When HfZr32Te31 [Cm] is calculated with DFT (r2SCAN), the net magnetic moment is 0.00 μB/formula unit.
We ran vdW-DF-cx on TaSeCl [Pmn2$_{1}$] and found that its magnetic moment per formula unit is 0.00 μB.
When RuOBrCl [Imm2] is calculated with r²SCAN+rVV10, the magnetic moment per formula unit is 0.00 μB.
When Ca$_{6}$OS$_{5}$ [C2/m] is calculated with hybrid DFT (HSE06), the magnetic moment is 0.00 μB/formula unit.
When Ca3VCAs2 [P-6m2] is calculated with DFT-PBEsol (remark: another spin order may be lower), the magnetic moment is 2.28 μB/formula unit.
When EuAlF$_{5}$ [C2/c] is calculated with DFT (r2SCAN) (remark: the magnetic order is undecided), the magnetic moment is 7.0 μB per formula unit.
We ran DFT (r2SCAN) on IrSn$_{2}$ [I4/mcm] and found that its total moment μ$_{tot}$ is 0.00 μB per formula unit.
When Mn$_{2}$MoO$_{6}$ [P$\bar{1}$] is calculated with hybrid DFT (HSE06), the total spin moment per formula unit is 0.00 μB.